{"compound": "Gd0.375Y0.625VO3", "space_group": "Pnma", "system": "random alloy", "method": "r2SCAN+U", "average Gd–O nearest-neighbor distance [Å]": 2.45, "average Y–O nearest-neighbor distance [Å]": 2.43}
{"compound": "Ti4FeSb2", "space_group": "I4/mcm", "method": "r2SCAN", "3d-projected electron count per Ti site in the occupied bands": 3.0, "barycentre of the filled part of the Ti 3d band referenced to the Fermi energy [eV]": -1.66, "3d-projected electron count per Fe site in the occupied bands": 6.8, "barycentre of the filled part of the Fe 3d band referenced to the Fermi energy [eV]": -2.45, "5s-projected electron count per Sb site in the occupied bands": 1.6, "barycentre of the filled part of the Sb 5s band referenced to the Fermi energy [eV]": -9.83}
{"compound": "FrNa₂P", "space_group": "Pmmn, #59", "method": "HSE06", "calculated direct band gap [eV]": 0.74, "calculated band gap with SOC [eV]": 0.64, "calculated spin-orbit-corrected direct band-gap energy [eV]": 0.73}
{"compound": "CsSbF4", "space_group": "Pbam", "method": "HSE06", "calculated direct band gap [eV]": 5.84, "calculated band gap with SOC [eV]": 5.79, "calculated spin-orbit-corrected direct band-gap energy [eV]": 5.79}